AlTi₄Hf (space group Cmmm, No. 65)
functional: DFT-r2SCAN
partial DOS of Hf 5d states at E_F per eV and Hf atom: 1.07
partial DOS of Ti 3d states at E_F per eV and Ti atom: 1.31
partial DOS of Al 3p states at E_F per eV and Al atom: 0.20

GaCoNb₄ (space group P4/mcc, No. 124)
functional: DFT-r2SCAN
partial DOS of Nb 4d states at E_F per eV and Nb atom: 0.90
partial DOS of Co 3d states at E_F per eV and Co atom: 0.82
partial DOS of Ga 4s states at E_F per eV and Ga atom: 0.021
partial DOS of Ga 4p states at E_F per eV and Ga atom: 0.20

CdGdRbTe₃ (space group Cmcm, No. 63)
functional: r²SCAN+rVV10
effective electron mass in the c direction: 23 m_e
m_e*[100]: 35 m_e

YScTe2Se2 (space group P-1), temperature: 600, bands: hse06, carriers: electrons, doping: 19
functional: r²SCAN's bands fitted to HSE06's (with spin-orbit coupling)
E_g of the adopted band structure in HSE06 with spin-orbit interaction: 0.59 eV

V₂MnSbO₈ (space group Cmmm, No. 65)
functional: r²SCAN+U
μ_0M: 0.56 T

Ag₈SiS₆ (space group Pna2₁, No. 33)
functional: r²SCAN shifted to the HSE06 gap
RI (long-wavelength limit): 2.69
high-frequency dielectric constant: 7.23
index of refraction n for 589 nm light: 3.01
Δn(λ → ∞): 0.043
birefringence at a wavelength of 589 nm: 0.039
direct optical absorption onset E_onset at 1 μm⁻¹: 1.83 eV

LiCl (100) grown on monoclinic BiVO₄ (010)
functional: r²SCAN+rVV10
work per unit area to separate the interface into two free surfaces: 0.693 J m-2
shortest nearest-neighbour distance across the interface: 2.02 angstrom
dipole-induced potential shift at the interface: -0.115 eV

GaNb₂ (space group P4₂/mnm, No. 136)
functional: DFT-r2SCAN
Re ε_r at 633 nm wavelength: -5.3
absorptive part ε_2 of the complex permittivity for 633 nm light: 26

ZrCa₂O₄ (space group Pbam, No. 55)
functional: DFT-r2SCAN
V/N: 13.2 Å^3/atom

In₄Bi₃S₁₀ (space group P1̄, No. 2), Bi vacancy defect (Vac_Bi), Wyckoff position 2i (0.08, 0.25, 0.12), at the chemical potential limit that most favours the defect
functional: r²SCAN with HSE06 band edges
remark: further charges may be stable
E_form (E_F at midgap): 0.81 eV

Ba₆SrZrB₆O₁₈ (space group R3̄, No. 148), mobile holes (h⁺)
functional: r²SCAN with spin–orbit coupling
remark: The holes are so heavy that they may hop rather than move in bands, which the calculation assumes
S (900 K, doping 1e+18 cm⁻³): 827 μV/K
S (900 K, doping 1e+19 cm⁻³): 629 μV/K
S (900 K, doping 1e+20 cm⁻³): 430 μV/K
S (900 K, doping 1e+21 cm⁻³): 231 μV/K

Cu₃VS₄ (110) grown on LaCrO₃ (001)
functional: r²SCAN+rVV10
shortest nearest-neighbour distance across the interface: 1.92 angstrom

orthorhombic perovskite NbSrO₃, (010) facet
functional: DFT-r2SCAN
remark: on the SrO side of (010), C next to Sr, H to O
dissociative chemisorption energy of CH₄ with fragments on neighbouring sites at the r²SCAN level: 0.67 eV

CuZnRu₂Sc₈ (space group I4/mmm, No. 139)
functional: DFT-r2SCAN
E_f: -0.35 eV atom⁻¹

MgMnNi4Au2N2 (space group I4/mmm)
functional: DFT-PBEsol
remark: not the ground state
lowest optical phonon frequency at Γ (imaginary shown as negative): 60.09 1/cm

ordered W₀.₅Mo₀.₅O₃, 2D slab, isotropic in-plane strain of +1%
functional: PBE0@PBE
remark: doubtful
valence band maximum below the vacuum level: 10.35 eV